Computed values

We ran rev-vdW-DF2 on PtTe2 (P-3m1) and found that its unit cell volume (3 atoms) is 75.14 Å³. We ran PET-MAD-S 1.6+D3(BJ) (machine-learned potential) on CsCuSe (Cmcm) and found that its unit cell volume (Z = 4) is 427.5 Å³. We ran r²SCAN on MnAu6Ga2 (C2/c) and found that its unit cell volume (Z = 4) is 632.2 Å³ and its volume per atom is 17.56 Å³. We ran PBE on HfWZr4Ti2N8 (I4/mmm) and found that its unit cell volume is 360.4 Å³ and its number of atoms in the cell is 32. When Tl3CrBr4Cl (C2/c) is calculated with r2SCAN+U+rVV10, the unit cell volume is 1077 Å³ and the number of atoms in the cell is 36. When NaZnCO3F (P-6m2) is calculated with r²SCAN, the unit cell volume is 78.29 Å³, the number of atoms in the cell is 7 and the volume per atom is 11.18 Å³. When FeB (Cmcm) is calculated with PBEsol, the unit cell volume is 62.02 Å³, the number of atoms in the cell is 8 and the volume per atom is 7.753 Å³. We ran BEEF-vdW on Pd2Ni2GeSi (P4mm) and found that its unit cell volume (6 atoms) is 81.53 Å³. We ran r²SCAN on CsRbV2F6 (P-6m2) and found that its unit cell volume is 172.6 Å³ and its number of formula units Z is 1. When Pb3Cd3(BO3)4 (P63/m) is calculated with r²SCAN, the unit cell volume (44 atoms) is 610.3 Å³. We ran r²SCAN on CaRhAu (Imma) and found that its unit cell volume (Z = 4) is 230.3 Å³. When BaSnS3 (R-3c) is calculated with PBEsol+D3, the unit cell volume (hexagonal axes, 30 atoms) is 750.0 Å³. When Ti2AlN (P63/mmc) is calculated with r²SCAN, the unit cell volume is 104.5 Å³ and the number of atoms in the cell is 8. We ran r²SCAN on Y2Os3Ge5 (C2/c) and found that its unit cell volume is 714.8 Å³ and its number of formula units Z is 4. We ran r2SCAN+D3(BJ)-ATM+SOC on RbBr2 (I4/mmm) and found that its unit cell volume (Z = 4) is 468.6 Å³ and its volume per atom is 39.05 Å³. We ran r²SCAN on Zr2Tl2C (P-3m1) and found that its unit cell volume (5 atoms) is 99.75 Å³. We ran PBEsol on InAl2As3 (P3m1) and found that its unit cell volume (12 atoms) is 294.7 Å³. When FeRuIr2 (P4/mmm) is calculated with r²SCAN, the unit cell volume (Z = 1) is 54.16 Å³. We ran PET-MAD-S 1.6 (machine-learned potential) on TiRe3S4Te4 (R3m) and found that its unit cell volume (hexagonal axes) is 787.2 Å³ and its number of atoms in the cell is 36. When MgTlBi (F-43m) is calculated with r2SCAN+D3(BJ), the unit cell volume is 352.6 Å³ and the number of atoms in the cell is 12. When In2B2NAs3 (Amm2) is calculated with optB88-vdW, the unit cell volume (Z = 2) is 301.3 Å³. When Ba3TaAs3O (Pnma) is calculated with r2SCAN+rVV10, the unit cell volume (32 atoms) is 1012 Å³ and the volume per atom is 31.62 Å³. We ran rSCAN on PtB2 (Pmmn) and found that its unit cell volume is 59.70 Å³ and its number of formula units Z is 2. We ran PW91 on SnSi3 (Fmm2) and found that its unit cell volume (16 atoms) is 405.0 Å³ and its volume per atom is 25.31 Å³. When zincblende WN is calculated with vdW-DF-cx, the unit cell volume (Z = 4) is 99.95 Å³ and the volume per atom is 12.49 Å³. When Hf3NiIr2Cu3Al3 (Imm2) is calculated with r2SCAN+rVV10, the unit cell volume is 354.1 Å³ and the number of atoms in the cell is 24. When GaAlSe3 (R32) is calculated with LDA, the unit cell volume (hexagonal axes) is 609.9 Å³, the number of atoms in the cell is 30 and the volume per atom is 20.33 Å³. When cubic InN is calculated with r²SCAN, the unit cell volume is 125.3 Å³, the number of formula units Z is 4 and the volume per atom is 15.66 Å³. When Ge7C (P-43m) is calculated with PBE, the unit cell volume (Z = 1) is 165.1 Å³ and the volume per atom is 20.64 Å³. When AcMo(BO3)2 (R-3) is calculated with r2SCAN+U, the unit cell volume (hexagonal axes) is 373.5 Å³, the number of atoms in the cell is 30 and the volume per atom is 12.45 Å³. We ran PBEsol on HfSn3S8 (R-3m) and found that its unit cell volume (hexagonal axes, 36 atoms) is 826.3 Å³. We ran revTPSS on fluorite-type CoSi2 and found that its unit cell volume is 149.2 Å³ and its number of atoms in the cell is 12.